First-principles data

At the MS2 level, SnF4 (space group I4/mmm) shows a unit cell volume of 136.7 Å³ and a number of atoms in the cell of 10.
At the GAM level, KAg$_{3}$ZrSe$_{4}$ (potassium silver zirconium selenide) (space group P$\bar{4}$3m) shows a cell volume V (Z = 1) of 298.3 Å³.
At the revPBE+D3 level, α-dibismuth trimolybdenum dodecaoxide (remark: D3 may have made this false; it relaxed far from the starting structure) shows a volume of the conventional unit cell of 985.3 Å³ and a number of atoms in the cell of 68.
According to PET-MAD-S 1.6 (machine-learned potential), InGa$_{4}$AlN$_{6}$ (indium gallium aluminum nitride) (space group P3m1) has a cell volume of 142.5 Å³ and a number of atoms in the cell of 12.
According to SG4, GaAl$_{4}$N$_{2}$Sb$_{3}$ (space group I$\bar{4}$m2) has a unit-cell volume of 384.5 Å³ and a number of formula units Z of 2.
According to GGA-PBEsol, the Ni-In-Sn compound Ni$_{2}$InSn$_{3}$ (space group P4$_{2}$/mcm) has a unit cell volume (Z = 2) of 234.5 Å³.
According to GGA-PBEsol, PbCd$_{2}$SeTe$_{2}$ (space group Cm) has a volume of the conventional unit cell of 423.4 Å³ and a number of atoms in the cell of 12.
At the r2SCAN+rVV10 level, Ti4PtS5Se5 (space group P3m1) shows a conventional cell volume of 311.2 Å³ and a number of formula units Z of 1.
At the r2SCAN meta-GGA level, TaVP$_{2}$ (tantalum vanadium phosphide) (space group C2) shows a cell volume V (24 atoms) of 350.5 Å³ and a volume per atom of 14.60 Å³.
At the r2SCAN+rVV10 level, TaW$_{3}$Se$_{4}$Te$_{4}$ (space group P3m1) shows a unit-cell volume (12 atoms) of 281.9 Å³.
At the GGA-PBE level, the Li-Pt compound LiPt (space group Pm$\bar{3}$m) shows a volume of the conventional unit cell of 25.67 Å³, a number of formula units Z of 1 and a volume per atom of 12.84 Å³.
According to GGA-PBEsol, the La-Ag-Sn compound La$_{2}$Ag$_{3}$Sn$_{6}$ (space group I4mm) has a unit cell volume (Z = 2) of 549.6 Å³.